Computed values

## Ba4Hf3O10 (I4/mmm), at 4 GPa
r²SCAN0 results
theoretical band gap: 6.34 eV

## C2H4Li2N2O6S (P21/c)
HSE06 results
theoretical band gap: 4.91 eV

## Cu2ZnSiS4 (Pmn21), +0.75% uniaxial strain along [001]
GW (G₀W₀@r²SCAN) results
theoretical band gap: 2.27 eV
experimental value: unstrained Cu2ZnSiS4 (orthorhombic, wurtzite-derived, Pmn21): band gap = 3.25 eV

## W3Sc2Li2TeO16 (P2)
r2SCAN results
theoretical band gap: 3.46 eV

## GaAgKBO4 (I-4)
vdW-DF-cx results
theoretical band gap: 1.64 eV

## C4H8CuN2O4 (P21/c)
HSE06 results
theoretical band gap: 4.04 eV

## Ru2Pu (P63/mmc)
TASK results
remark: doubtful
theoretical band gap: 0.00 eV
experimental value: Ru2Pu (MgCu2 type, Fd-3m): band gap = 0 eV (metallic, no gap)

## Pd2CoAgAs2 (P-4m2), on the lattice of RhCoPd2As2
r2SCAN results
theoretical band gap: 0.00 eV

## CsTlCu2Cl4 (I222)
HSE06 results
theoretical band gap: 4.30 eV

## TaTlLi2S4 (I-42m)
HSE06 results
theoretical band gap: 2.83 eV

## C9H7N5 (P-1), at 3 GPa
HSE06+D3 results
theoretical band gap: 4.55 eV

## V4TlO10 (P-1)
HSE06 results
theoretical band gap: 1.69 eV

## Dy2Se5 (Cmcm)
r²SCAN+rVV10 results
remark: 4f levels left out
theoretical band gap: 0.00 eV

## indium(I) fluoride (InF) (P4/nmm)
LMBJ results
theoretical band gap: 1.32 eV

## hydrogen (H) (P63/mmc), at 2 GPa
sX-LDA results
theoretical band gap: 7.62 eV
experimental value: H2 (solid, P63/mmc) at ambient pressure: band gap = 15.0 eV (solid molecular hydrogen)

## C16H11ClN2OS2 (P-1)
HSE06 results
theoretical band gap: 3.14 eV